DFT results

Sr(OH)2 (space group P-3m1, #164) by r2SCAN+rVV10 → unit cell volume 62.20 Å³, number of formula units Z 1
Hf2GeSi3 (space group C2) by DFT (PBEsol) → unit cell volume 194.3 Å³, number of atoms in the cell 12
Cs4Ag2TiWS8 (space group C2) by HSE06 hybrid DFT → unit cell volume 1060 Å³, number of formula units Z 2
MnFe4Si3 (space group Cmcm) by r2SCAN meta-GGA → unit cell volume 372.8 Å³, number of atoms in the cell 32, volume per atom 11.65 Å³
Rb5KO2Te (space group P4/mmm) by DFT (PBEsol) → unit cell volume (9 atoms) 334.3 Å³
CaPdO3 (space group Cmcm) by DFT (PBEsol) → unit cell volume (20 atoms) 221.2 Å³
thortveitite-type In2Ge2O7 (space group C2/m) by r2SCAN meta-GGA → unit cell volume (22 atoms) 285.6 Å³
germanane (GeH) (space group P63mc) by r2SCAN meta-GGA → unit cell volume 148.0 Å³, number of atoms in the cell 8, volume per atom 18.50 Å³
TlLaCd3Se5 (space group P3m1, #156) by r2SCAN+rVV10 → unit cell volume 298.4 Å³, number of atoms in the cell 10
NaLiC2 (space group Imm2) by PET-OMAD-S (machine-learned potential) → unit cell volume 120.8 Å³, number of atoms in the cell 8
NiAs-type RhTe by DFT (PBE) → unit cell volume (4 atoms) 82.43 Å³, volume per atom 20.61 Å³
Ba2LiGaO4 (space group P4/mmm) by SevenNet-0 (machine-learned potential) → unit cell volume 132.0 Å³, number of atoms in the cell 8
CrB-type CaSi (space group Cmcm) by r2SCAN meta-GGA → unit cell volume 189.6 Å³, number of atoms in the cell 8
LaNb7Cr16 (space group P-43m) by r2SCAN meta-GGA → unit cell volume (Z = 1) 359.0 Å³
HfZrTiN3 (space group P3m1) by r2SCAN meta-GGA → unit cell volume (Z = 1) 66.50 Å³
Cu2H2OS (space group Pm) by DFT (PBE) → unit cell volume (Z = 1) 71.21 Å³
SnGe5Si5C (space group Cm, #8) by PET-OMat-S (machine-learned potential) → unit cell volume 505.6 Å³, number of atoms in the cell 24, volume per atom 21.07 Å³
Tl5Se3 (space group R-3m) by DFT (PBEsol) → unit cell volume (hexagonal axes, 24 atoms) 701.8 Å³, volume per atom 29.24 Å³
CaPtAl (space group P4/nmm, #129) by r2SCAN meta-GGA → unit cell volume (6 atoms) 126.1 Å³
Pb4SSeTe2 (space group Pmm2) by DFT (PBE) → unit cell volume 256.4 Å³, number of atoms in the cell 8
ZrAs (space group F-43m, #216) by revPBE → unit cell volume 225.1 Å³, number of formula units Z 4
LaYO4 (space group Cm, #8) by r2SCAN+D3(BJ) → unit cell volume (Z = 2) 168.2 Å³, volume per atom 14.01 Å³
ZrGe2SiO8 (space group P2/m, #10) by SevenNet-l3i5 (machine-learned potential) → unit cell volume 248.5 Å³, number of atoms in the cell 24, volume per atom 10.35 Å³
AlIn3Se4 (space group Cm, #8) by DFT-LDA → unit cell volume 439.3 Å³, number of atoms in the cell 16